Simulation summary

According to r2SCAN with HSE06 band edges, the Pt₂Ge/AlGaAs₂(001) interface (remark: this method failed a lab check: a barrier's change between two contacts on one III–V crystal; this method failed a lab check: a barrier's change between two nitrides or other such compounds on Si or Ge) has an electron Schottky barrier of 0.945 eV and a hole Schottky barrier of 0.794 eV.

At the r2SCAN level, W2CuP3 (C2/m) shows a DOS at the Fermi level of 0.34 per eV per atom.